First-principles data

MACE-MPA-0 (machine-learned potential) predicts that rutile TaO2 in P42/mnm has a volume of the unit cell (Z = 2) of 71.71 Å³. PET-MAD-S 1.6 (machine-learned potential) predicts that In3B2Sb5 in C2/m has a volume of the unit cell (20 atoms) of 490.3 Å³. SevenNet-l3i5 (machine-learned potential) predicts that LiAg2Ge in Fm-3m has a volume of the unit cell of 267.1 Å³ and a number of formula units Z of 4. PET-OMAD-S (machine-learned potential) predicts that KCdSbBr3Cl3 in P1 has a volume of the unit cell of 292.3 Å³ and a number of formula units Z of 1. rVV10 predicts that HfNb2Te6 in P-31m has a volume of the unit cell (9 atoms) of 259.4 Å³. r2SCAN+U gives RhNpRuO6 in P-31c a volume of the unit cell (18 atoms) of 205.6 Å³ and a volume per atom of 11.42 Å³. rVV10 predicts that C6H8N3S5Re in P-1 has a volume of the unit cell of 637.3 Å³ and a number of formula units Z of 2. EAM (force field) gives Pt5Cu in P-62m a volume of the unit cell (Z = 1) of 86.61 Å³. PBE+U gives K2InFeF6 in Fm-3m a volume of the unit cell of 738.0 Å³, a number of atoms in the cell of 40 and a volume per atom of 18.45 Å³. r²SCAN predicts that Y5Te7 in C2/m has a volume of the unit cell (24 atoms) of 775.9 Å³. GGA-PBE predicts that Li4YAl8 in I4/mmm has a volume of the unit cell (Z = 2) of 434.2 Å³. r2SCAN+rVV10 gives CoAl2Se4 in R-3m a volume of the unit cell (hexagonal axes, Z = 3) of 479.6 Å³. LDA predicts that ScZnNiIn in F-43m has a volume of the unit cell (16 atoms) of 245.4 Å³ and a volume per atom of 15.34 Å³. r2SCAN+rVV10 predicts that RbK3Lu3HfO7N in Pmc21 has a volume of the unit cell of 968.3 Å³, a number of formula units Z of 4 and a volume per atom of 15.13 Å³. GGA-PBEsol gives CaMgCd2Al2 in P-3m1 a volume of the unit cell (Z = 1) of 129.9 Å³. GFN1-xTB (tight binding) predicts that SnSi5Ge6 in C2 has a volume of the unit cell (24 atoms) of 569.8 Å³ and a volume per atom of 23.74 Å³.